Calculated properties

revTPSS predicts that V₄C₃ (Cmmm) has a net magnetic moment of 0.00 μB per formula unit. DFT-HSE06 predicts that Cr₂Co₃Ir₃ (Fmmm) (remark: doubtful: the cell isn't fully relaxed; another spin order may be lower) has a total spin moment of 12.15 μB per formula unit. DFT-PBEsol predicts that TmIn₃ (Pm3̄m) (remark: other calculations of this phase find no net moment) has a total magnetic moment of 1.22 μB per formula unit. DFT (LDA) predicts that Tl2MnSnCl6 (R-3) (remark: not the ground state) has a total magnetic moment of 5.0 μB/formula unit.